Crystal; Symmetry; Functional; Unit cell volume (hexagonal axes) [Å³]; Number of formula units Z
Li4AgH3; R-3m; optB86b-vdW; 244.1; 3